Simulation summary

- F6 Fr2 Rb1 Zn1 in No. 225: DFT (r2SCAN) interband ε2 (0.5 eV) 0.00, interband ε2 (0.75 eV) 0.01, interband ε2 (1 eV) 0.66, interband ε2 (1.25 eV) 1.0, interband ε2 (1.5 eV) 0.41, interband ε2 (2 eV) 0.00